Calculated properties

Si2CN4 (Aea2, orthorhombic)
functional: r²SCAN
remark: signs depend on the cell's orientation
electro-optic coefficient r33: 0.50 pm/V
electro-optic coefficient r42: 0.41 pm/V
electro-optic coefficient r23: -0.25 pm/V
electro-optic coefficient r51: -0.21 pm/V
electro-optic coefficient r13: -0.08 pm/V